Calculated properties

Within PET-MAD-S 1.6 (machine-learned potential), LiBaSb (space group P63/mmc) is found to have a cell volume of 191.9 Å³ and a number of formula units Z of 2.
Within BEEF-vdW, AuAg4 (space group I4/m) is found to have a volume of the unit cell of 185.8 Å³ and a number of formula units Z of 2.
Within r2SCAN, Ce2OsPt (space group Amm2) is found to have a volume of the conventional unit cell of 178.3 Å³ and a number of atoms in the cell of 8.
WMoTe4 (space group P-6m2) was studied in HSE06+D3, where its conventional cell volume equals 153.1 Å³, its number of atoms in the cell equals 6 and its volume per atom equals 25.52 Å³.
Within r2SCAN, Mg2In7 (space group P-31m) is found to have a volume of the unit cell of 225.3 Å³, a number of atoms in the cell of 9 and a volume per atom of 25.04 Å³.
Ca2Ag2Te2ICl (space group C2/m) was studied in SevenNet-l3i5+D3(BJ) (machine-learned potential), where its conventional cell volume (32 atoms) equals 935.4 Å³.
Within PET-MAD-S 1.6+D3(BJ) (machine-learned potential), Sb2S2Se (space group R-3m) is found to have a unit-cell volume (hexagonal axes, Z = 3) of 375.7 Å³ and a volume per atom of 25.05 Å³.
BeZn3S4 (space group P-43m) was studied in r2SCAN, where its cell volume V equals 145.5 Å³ and its number of atoms in the cell equals 8.